Calculated properties

Task: estimate the PBE result for monoclinic CuGaSTe (Pm).
Answer: volume of the unit cell (8 atoms) 216.3 Å³

Task: estimate the r²SCAN+rVV10 result for monoclinic tetraphosphorus hexasulfide (P<sub>4</sub>S<sub>6</sub>) (P2<sub>1</sub>/m).
Answer: cell volume V 468.8 Å³, number of formula units Z 2 and volume per atom 23.44 Å³

Task: estimate the r2SCAN result for tetragonal Nb<sub>3</sub>P (I-4).
Answer: cell volume 527.4 Å³ and number of atoms in the cell 32

Task: estimate the PET-OMat-S (machine-learned potential) result for monoclinic HfTa<sub>2</sub>C<sub>3</sub> (C2/m).
Answer: conventional cell volume 278.3 Å³ and number of formula units Z 4

Task: estimate the OFR2 result for cubic RuIr<sub>3</sub> (Pm-3m).
Answer: cell volume (4 atoms) 55.77 Å³

Q: What does MACE-MPA-0 (machine-learned potential) give for rhombohedral Sn<sub>5</sub>STe<sub>4</sub> (R-3m)?
A: The unit-cell volume (hexagonal axes) is 931.8 Å³ and the number of atoms in the cell is 30.

Q: What does r²SCAN+rVV10 give for tetragonal CdBeBr<sub>4</sub> (P-42c)?
A: The cell volume V is 351.7 Å³, the number of formula units Z is 2 and the volume per atom is 29.31 Å³.

Task: estimate the optB86b-vdW result for PbBrF (P4/nmm).
Answer: conventional cell volume 133.1 Å³ and number of atoms in the cell 6

Task: estimate the r2SCAN result for orthorhombic MgCdSSe (Pmm2).
Answer: unit cell volume 102.7 Å³ and number of formula units Z 1

Task: estimate the r²SCAN+U result for monoclinic ferric oxide (Fe<sub>2</sub>O<sub>3</sub>) (C2/c).
Answer: volume of the unit cell (Z = 8) 442.4 Å³

Q: What does r²SCAN+rVV10 give for tetragonal LiAcSb<sub>2</sub>S (P4/nmm)?
A: The cell volume is 255.4 Å³ and the number of formula units Z is 2.

Task: estimate the r2SCAN result for monoclinic LiGeO<sub>2</sub>F (Pm).
Answer: cell volume V 264.9 Å³ and number of formula units Z 6

Q: What does PBE give for CsYMn2O6 (P-6m2)?
A: The volume of the unit cell (Z = 1) is 132.4 Å³.

Q: What does r²SCAN+rVV10 give for tetragonal TiTa<sub>2</sub>Si<sub>2</sub> (P4/mbm)?
A: The cell volume V (Z = 2) is 153.0 Å³.

Q: What does PBEsol give for fluorite-type Al2Cu (Fm-3m)?
A: The conventional cell volume (Z = 4) is 189.0 Å³.

Task: estimate the LDA result for orthorhombic ZnCdCu<sub>4</sub>O<sub>6</sub> (Pmm2).
Answer: volume of the conventional unit cell (12 atoms) 121.7 Å³

Q: What does r2SCAN give for hexagonal Sc<sub>3</sub>PdAl<sub>3</sub>Si<sub>2</sub> (P-62m)?
A: The unit-cell volume (9 atoms) is 153.6 Å³ and the volume per atom is 17.06 Å³.

Task: estimate the PBEsol result for monoclinic CoCu<sub>6</sub>Al<sub>7</sub> (P2/m).
Answer: unit cell volume (14 atoms) 176.5 Å³

Q: What does r2SCAN give for tetragonal Tc<sub>3</sub>Co<sub>4</sub>Si (I4/mmm)?
A: The cell volume V (16 atoms) is 195.4 Å³.

Task: estimate the r2SCAN result for monoclinic Na<sub>2</sub>LiNbSi<sub>4</sub>O<sub>12</sub> (P2<sub>1</sub>).
Answer: unit-cell volume 464.4 Å³ and number of atoms in the cell 40

Task: estimate the PBE result for trigonal PbZn<sub>2</sub>S<sub>2</sub>Se (P3m1).
Answer: cell volume V 154.9 Å³ and number of formula units Z 1

Q: What does SevenNet-l3i5 (machine-learned potential) give for Cr2AsTe6 (P-31m) (remark: doubtful: it relaxed to a cell whose proportions differ from the given one's by over 8%)?
A: The volume of the unit cell (9 atoms) is 252.5 Å³.

Task: estimate the B1WC result for cubic Mg<sub>3</sub>HgTe<sub>4</sub> (P-43m).
Answer: cell volume (8 atoms) 266.3 Å³

Q: What does SevenNet-l3i5 (machine-learned potential) give for MgHg2CoO4 (Cm)?
A: The unit cell volume is 240.0 Å³ and the number of formula units Z is 2.

Q: What does revPBE+D3 give for skutterudite rhodium triantimonide?
A: The cell volume (32 atoms) is 782.4 Å³.

Q: What does r2SCAN give for monoclinic MgSiBP<sub>3</sub> (Cc)?
A: The cell volume is 415.7 Å³ and the number of atoms in the cell is 24.

Task: estimate the r2SCAN result for YbPtF6 (R-3).
Answer: unit-cell volume (hexagonal axes) 363.1 Å³ and number of atoms in the cell 24

Task: estimate the r²SCAN+rVV10 result for orthorhombic BeZnAsI (Pna2<sub>1</sub>).
Answer: conventional cell volume (16 atoms) 377.1 Å³ and volume per atom 23.57 Å³

Q: What does PBE give for trigonal TiSi<sub>3</sub>C<sub>4</sub> (P3m1)?
A: The cell volume V (Z = 2) is 178.3 Å³ and the volume per atom is 11.14 Å³.

Q: What does SevenNet-l3i5 (machine-learned potential) give for AgCuGa2SeSTe2 (P1)?
A: The cell volume V is 207.8 Å³, the number of formula units Z is 1 and the volume per atom is 25.97 Å³.

Task: estimate the r2SCAN result for InB3N3Sb (Cm).
Answer: unit-cell volume 263.6 Å³ and number of atoms in the cell 16

Task: estimate the MACE-MPA-0 (machine-learned potential) result for tetragonal SrMnZnAs (P4/nmm).
Answer: volume of the unit cell 168.0 Å³, number of atoms in the cell 8 and volume per atom 21.00 Å³